Calculated properties

crystal; space group; method; result
Ti3Se5; P-1; DFT (r2SCAN); "N_3d(EF) of Ti in states/(eV·Ti atom) 1.05; N_4p(EF) of Se in states/(eV·Se atom) 0.082"
CaLa3Zn2; Pmc21; DFT (r2SCAN); "N_3d(EF) of Ca in states/(eV·Ca atom) 0.46; N_5d(EF) of La in states/(eV·La atom) 0.93; N_4f(EF) of La in states/(eV·La atom) 0.11; N_3d(EF) of Zn in states/(eV·Zn atom) 0.010"
orthorhombic Ba-Ag compound BaAg3; Pmmn; DFT (r2SCAN); "N_5d(EF) of Ba in states/(eV·Ba atom) 0.67; N_4d(EF) of Ag in states/(eV·Ag atom) 0.033"
orthorhombic La-Ag-Sn compound La3Ag4Sn4; Immm; DFT (r2SCAN); "N_5d(EF) of La in states/(eV·La atom) 0.41; N_4f(EF) of La in states/(eV·La atom) 0.047; N_4d(EF) of Ag in states/(eV·Ag atom) 0.046; N_5s(EF) of Sn in states/(eV·Sn atom) 0.012; N_5p(EF) of Sn in states/(eV·Sn atom) 0.23"
YTi2O5; Pmmn; r2SCAN+U; "N_4d(EF) of Y in states/(eV·Y atom) 0.019; N_3d(EF) of Ti in states/(eV·Ti atom) 0.91; N_2p(EF) of O in states/(eV·O atom) 0.046"
tetragonal Sr-Ag-Bi compound Sr2AgBi; P4/mmm; r2SCAN+rVV10; "N_4d(EF) of Sr in states/(eV·Sr atom) 0.21; N_4d(EF) of Ag in states/(eV·Ag atom) 0.009; N_6s(EF) of Bi in states/(eV·Bi atom) 0.015; N_6p(EF) of Bi in states/(eV·Bi atom) 0.48"
La2Ni4InSb3; P-4m2; DFT (r2SCAN); "N_5d(EF) of La in states/(eV·La atom) 0.53; N_4f(EF) of La in states/(eV·La atom) 0.095; N_3d(EF) of Ni in states/(eV·Ni atom) 0.50; N_5s(EF) of In in states/(eV·In atom) 0.064; N_5p(EF) of In in states/(eV·In atom) 0.31; N_5s(EF) of Sb in states/(eV·Sb atom) 0.025"
tetragonal Sc-Co-Al compound Sc5CoAl4; P4/mmm; DFT (r2SCAN); "N_3d(EF) of Sc in states/(eV·Sc atom) 0.51; N_3d(EF) of Co in states/(eV·Co atom) 0.13; N_3p(EF) of Al in states/(eV·Al atom) 0.14"
Sc8CoAl3; P63mc; DFT (r2SCAN); "N_3d(EF) of Sc in states/(eV·Sc atom) 0.22; N_3d(EF) of Co in states/(eV·Co atom) 0.099; N_3p(EF) of Al in states/(eV·Al atom) 0.099"
hexagonal Sc-Zr-Ga compound ScZr5Ga3; P63/mcm; DFT (r2SCAN); "N_3d(EF) of Sc in states/(eV·Sc atom) 0.62; N_4d(EF) of Zr in states/(eV·Zr atom) 1.07; N_4s(EF) of Ga in states/(eV·Ga atom) 0.021; N_4p(EF) of Ga in states/(eV·Ga atom) 0.19"
tetragonal zirconium nitride (Zr2N); P42/mnm; DFT (r2SCAN); "N_4d(EF) of Zr in states/(eV·Zr atom) 0.55; N_2p(EF) of N in states/(eV·N atom) 0.082"
orthorhombic strontium iron hafnium nitride (SrFeHf2N4); Cmcm; DFT (r2SCAN); "N_4d(EF) of Sr in states/(eV·Sr atom) 0.086; N_3d(EF) of Fe in states/(eV·Fe atom) 0.82; N_5d(EF) of Hf in states/(eV·Hf atom) 0.25; N_2p(EF) of N in states/(eV·N atom) 0.083"
orthorhombic Nb-Rh-Ir compound Nb6Rh5Ir; Immm; DFT (r2SCAN); "N_4d(EF) of Nb in states/(eV·Nb atom) 0.96; N_4d(EF) of Rh in states/(eV·Rh atom) 0.42; N_5d(EF) of Ir in states/(eV·Ir atom) 0.38"
orthorhombic La-Cu-In compound LaCu2In5; Immm; DFT (r2SCAN); "N_5d(EF) of La in states/(eV·La atom) 0.50; N_4f(EF) of La in states/(eV·La atom) 0.16; N_3d(EF) of Cu in states/(eV·Cu atom) 0.064; N_5s(EF) of In in states/(eV·In atom) 0.069; N_5p(EF) of In in states/(eV·In atom) 0.20"
Cr3Fe; P2/m; DFT (r2SCAN); "N_3d(EF) of Cr in states/(eV·Cr atom) 0.047; N_3d(EF) of Fe in states/(eV·Fe atom) 0.24"
monoclinic cesium palladium sulfide (CsPdS); C2/m; r2SCAN+rVV10; "N_4d(EF) of Pd in states/(eV·Pd atom) 0.27; N_3p(EF) of S in states/(eV·S atom) 0.29"